First-principles data

1. Al$_3$O$_3$N (#166), holes in the valence band: HSE06 with spin–orbit coupling thermoelectric power at room temperature and a carrier density of 1e+18 cm⁻³ 698 μV K⁻¹, thermoelectric power at room temperature and a carrier density of 1e+19 cm⁻³ 501 μV K⁻¹, thermoelectric power at room temperature and a carrier density of 1e+20 cm⁻³ 307 μV K⁻¹, thermoelectric power at room temperature and a carrier density of 1e+21 cm⁻³ 138 μV K⁻¹
2. marcasite FeTe$_2$ (#58), conduction-band electrons: r2SCAN with spin–orbit coupling (remark: The undoped crystal's own electrons and holes change the coefficient by 10 μV/K or more up to 10¹⁹ per cm³ at 600 K and up to 10²⁰ at 900 K, and the second set's often at heavier doping and lower temperature too. Those values, of which some even have their sign reversed, hang on the gap, and on giving electrons and holes the same relaxation time. r2SCAN usually makes a gap too narrow) thermoelectric power at room temperature and a carrier density of 1e+18 cm⁻³ -599 μV K⁻¹, thermoelectric power at room temperature and a carrier density of 1e+19 cm⁻³ -404 μV K⁻¹, thermoelectric power at room temperature and a carrier density of 1e+20 cm⁻³ -226 μV K⁻¹, thermoelectric power at room temperature and a carrier density of 1e+21 cm⁻³ -111 μV K⁻¹
3. LBO (LiB$_3$O$_5$), conduction-band electrons: r2SCAN with spin–orbit coupling thermoelectric power at room temperature and a carrier density of 1e+18 cm⁻³ -491 μV K⁻¹, thermoelectric power at room temperature and a carrier density of 1e+19 cm⁻³ -300 μV K⁻¹, thermoelectric power at room temperature and a carrier density of 1e+20 cm⁻³ -162 μV K⁻¹, thermoelectric power at room temperature and a carrier density of 1e+21 cm⁻³ -96 μV K⁻¹
4. Ba$_3$Ga$_2$N$_4$ (#52), holes in the valence band: r2SCAN with spin–orbit coupling thermoelectric power at room temperature and a carrier density of 1e+18 cm⁻³ 676 μV K⁻¹, thermoelectric power at room temperature and a carrier density of 1e+19 cm⁻³ 478 μV K⁻¹, thermoelectric power at room temperature and a carrier density of 1e+20 cm⁻³ 282 μV K⁻¹, thermoelectric power at room temperature and a carrier density of 1e+21 cm⁻³ 105 μV K⁻¹
5. alpha-Li$_3$N, conduction-band electrons: HSE06 with spin–orbit coupling thermoelectric power at room temperature and a carrier density of 1e+18 cm⁻³ -406 μV K⁻¹, thermoelectric power at room temperature and a carrier density of 1e+19 cm⁻³ -232 μV K⁻¹, thermoelectric power at room temperature and a carrier density of 1e+20 cm⁻³ -118 μV K⁻¹, thermoelectric power at room temperature and a carrier density of 1e+21 cm⁻³ -33 μV K⁻¹
6. Fe$_3$Al$_2$Si$_4$ (#63), conduction-band electrons: r2SCAN with spin–orbit coupling (remark: The undoped crystal's own electrons and holes change the coefficient by 10 μV/K or more up to 10²¹ per cm³ at 300 K, up to 10²¹ at 600 K and up to 10²¹ at 900 K, and the second set's often at heavier doping and lower temperature too. Those values, of which some even have their sign reversed, hang on the overlap, and on giving electrons and holes the same relaxation time) thermoelectric power at room temperature and a carrier density of 1e+18 cm⁻³ 0 μV K⁻¹, thermoelectric power at room temperature and a carrier density of 1e+19 cm⁻³ 0 μV K⁻¹, thermoelectric power at room temperature and a carrier density of 1e+20 cm⁻³ 0 μV K⁻¹, thermoelectric power at room temperature and a carrier density of 1e+21 cm⁻³ 1 μV K⁻¹
7. Na$_3$P$_3$O$_6$N$_3$H$_3$·H$_2$O (#5), holes in the valence band: HSE06 with spin–orbit coupling (remark: The holes are so heavy that they may hop rather than move in bands, which the calculation assumes) thermoelectric power at room temperature and a carrier density of 1e+18 cm⁻³ 734 μV K⁻¹, thermoelectric power at room temperature and a carrier density of 1e+19 cm⁻³ 535 μV K⁻¹, thermoelectric power at room temperature and a carrier density of 1e+20 cm⁻³ 336 μV K⁻¹, thermoelectric power at room temperature and a carrier density of 1e+21 cm⁻³ 127 μV K⁻¹
8. Ag$_2$SnSiTe$_4$ (#42), conduction-band electrons: r2SCAN with spin–orbit coupling (remark: The undoped crystal's own electrons and holes change the coefficient by 10 μV/K or more up to 10¹⁸ per cm³ at 600 K and up to 10¹⁹ at 900 K, and the second set's often at heavier doping and lower temperature too. Those values hang on the gap, and on giving electrons and holes the same relaxation time. r2SCAN usually makes a gap too narrow. HSE06 gives these bands a gap of 0.70 eV) thermoelectric power at room temperature and a carrier density of 1e+18 cm⁻³ -306 μV K⁻¹, thermoelectric power at room temperature and a carrier density of 1e+19 cm⁻³ -133 μV K⁻¹, thermoelectric power at room temperature and a carrier density of 1e+20 cm⁻³ -46 μV K⁻¹, thermoelectric power at room temperature and a carrier density of 1e+21 cm⁻³ -65 μV K⁻¹
9. SiAs$_2$Te$_4$ (#166), conduction-band electrons: r2SCAN with spin–orbit coupling (remark: The undoped crystal's own electrons and holes change the coefficient by 10 μV/K or more up to 10²⁰ per cm³ at 300 K, up to 10²⁰ at 600 K and up to 10²¹ at 900 K, and the second set's often at heavier doping and lower temperature too. Those values hang on the overlap, and on giving electrons and holes the same relaxation time. r2SCAN can close a real gap. HSE06 gives these bands a gap of 0.02 eV) thermoelectric power at room temperature and a carrier density of 1e+20 cm⁻³ -72 μV K⁻¹, thermoelectric power at room temperature and a carrier density of 1e+21 cm⁻³ -62 μV K⁻¹
10. CuIn$_4$SbS$_8$ (#160), holes in the valence band: r2SCAN with spin–orbit coupling (remark: The undoped crystal's own electrons and holes change the coefficient by 10 μV/K or more up to 10²⁰ per cm³ at 300 K, up to 10²⁰ at 600 K and up to 10²¹ at 900 K, and the second set's often at heavier doping and lower temperature too. Those values, of which some even have their sign reversed, hang on the gap, and on giving electrons and holes the same relaxation time. r2SCAN usually makes a gap too narrow. HSE06 gives these bands a gap of 0.36 eV) thermoelectric power at room temperature and a carrier density of 1e+18 cm⁻³ -25 μV K⁻¹, thermoelectric power at room temperature and a carrier density of 1e+19 cm⁻³ 38 μV K⁻¹, thermoelectric power at room temperature and a carrier density of 1e+20 cm⁻³ 228 μV K⁻¹, thermoelectric power at room temperature and a carrier density of 1e+21 cm⁻³ 71 μV K⁻¹
11. Cu$_2$O (#63), holes in the valence band: r2SCAN with spin–orbit coupling (remark: The undoped crystal's own electrons and holes change the coefficient by 10 μV/K or more up to 10¹⁸ per cm³ at 600 K and up to 10¹⁹ at 900 K, and the second set's often at heavier doping and lower temperature too. Those values, of which some even have their sign reversed, hang on the gap, and on giving electrons and holes the same relaxation time. r2SCAN usually makes a gap too narrow. HSE06 gives these bands a gap of 1.89 eV) thermoelectric power at room temperature and a carrier density of 1e+18 cm⁻³ 662 μV K⁻¹, thermoelectric power at room temperature and a carrier density of 1e+19 cm⁻³ 465 μV K⁻¹, thermoelectric power at room temperature and a carrier density of 1e+20 cm⁻³ 276 μV K⁻¹, thermoelectric power at room temperature and a carrier density of 1e+21 cm⁻³ 126 μV K⁻¹
12. YbMg$_2$Bi$_2$ (#164), conduction-band electrons: r2SCAN with spin–orbit coupling (remark: The undoped crystal's own electrons and holes change the coefficient by 10 μV/K or more up to 10²⁰ per cm³ at 300 K, up to 10²⁰ at 600 K and up to 10²¹ at 900 K, and the second set's often at heavier doping and lower temperature too. Those values hang on the overlap, and on giving electrons and holes the same relaxation time. r2SCAN can close a real gap) thermoelectric power at room temperature and a carrier density of 1e+18 cm⁻³ -65 μV K⁻¹, thermoelectric power at room temperature and a carrier density of 1e+19 cm⁻³ -64 μV K⁻¹, thermoelectric power at room temperature and a carrier density of 1e+20 cm⁻³ -62 μV K⁻¹, thermoelectric power at room temperature and a carrier density of 1e+21 cm⁻³ -34 μV K⁻¹
13. Cu$_2$CdSiTe$_2$S$_2$ (#42), holes in the valence band: r2SCAN with spin–orbit coupling (remark: The undoped crystal's own electrons and holes change the coefficient by 10 μV/K or more up to 10¹⁸ per cm³ at 600 K and up to 10¹⁹ at 900 K, and the second set's often at heavier doping and lower temperature too. Those values, of which some even have their sign reversed, hang on the gap, and on giving electrons and holes the same relaxation time. r2SCAN usually makes a gap too narrow. HSE06 gives these bands a gap of 1.14 eV) thermoelectric power at room temperature and a carrier density of 1e+18 cm⁻³ 539 μV K⁻¹, thermoelectric power at room temperature and a carrier density of 1e+19 cm⁻³ 346 μV K⁻¹, thermoelectric power at room temperature and a carrier density of 1e+20 cm⁻³ 185 μV K⁻¹, thermoelectric power at room temperature and a carrier density of 1e+21 cm⁻³ 73 μV K⁻¹
14. CaAs2O6 (P-31m), electrons: r2SCAN with spin–orbit coupling thermoelectric power at room temperature and a carrier density of 1e+18 cm⁻³ -401 μV K⁻¹, thermoelectric power at room temperature and a carrier density of 1e+19 cm⁻³ -210 μV K⁻¹, thermoelectric power at room temperature and a carrier density of 1e+20 cm⁻³ -68 μV K⁻¹
15. SrYAgS$_3$ (#12), holes in the valence band: r2SCAN with spin–orbit coupling thermoelectric power at room temperature and a carrier density of 1e+18 cm⁻³ 513 μV K⁻¹, thermoelectric power at room temperature and a carrier density of 1e+19 cm⁻³ 316 μV K⁻¹, thermoelectric power at room temperature and a carrier density of 1e+20 cm⁻³ 128 μV K⁻¹, thermoelectric power at room temperature and a carrier density of 1e+21 cm⁻³ 10 μV K⁻¹
16. BaSrZnAs$_2$ (#36), holes in the valence band: r2SCAN with spin–orbit coupling (remark: The undoped crystal's own electrons and holes change the coefficient by 10 μV/K or more up to 10¹⁸ per cm³ at 900 K, and the second set's often at heavier doping and lower temperature too. Those values hang on the gap, and on giving electrons and holes the same relaxation time. r2SCAN usually makes a gap too narrow. HSE06 gives these bands a gap of 1.08 eV) thermoelectric power at room temperature and a carrier density of 1e+18 cm⁻³ 398 μV K⁻¹, thermoelectric power at room temperature and a carrier density of 1e+19 cm⁻³ 215 μV K⁻¹, thermoelectric power at room temperature and a carrier density of 1e+20 cm⁻³ 96 μV K⁻¹, thermoelectric power at room temperature and a carrier density of 1e+21 cm⁻³ 37 μV K⁻¹